DFT results

Zr2Ni9Ga (space group P4/mmm) by DFT (r2SCAN) => magnetic moment per atom 0.04 Bohr magnetons per atom